Simulation summary

compound	space group	theory	mass density [g/cm^3]	average nearest-neighbor distance ⟨dNN⟩ [Å]	a [Å]	unit cell dimension b [Å]	unit-cell parameter c [Å]	angle β between the conventional lattice vectors a and c [deg]
Pb5Ge4Si7	No. 6	DFT-r2SCAN	6.093	2.508	7.066	4.005	14.70	93.58